{"compound": "LaMo3(BO3)4", "space_group": "R32", "system": "at 600 K", "method": "r2SCAN+U", "ω at 50% κph accumulation [1/cm]": 76, "ω at 90% κph accumulation [1/cm]": 215}
{"compound": "P-6m2 NbN(10-11) on P21/c As2S3(010)", "method": "r2SCAN+rVV10 with HSE06 band edges", "remark": "this method failed a lab check: a barrier's change between two metals on one substrate", "Schottky barrier Φn [eV]": 1.98, "Schottky barrier Φp [eV]": 0.72}
{"compound": "Ca2Ni5Ga4", "space_group": "Fmmm", "method": "DFT-r2SCAN", "CIELAB lightness": 78, "a*": 2, "colour coordinate b*": 12, "C*": 12}
{"compound": "C10H22Cl6Ga2Se2", "space_group": "P-1", "method": "r2SCAN+rVV10", "formation energy from the elements [eV/atom]": -0.4}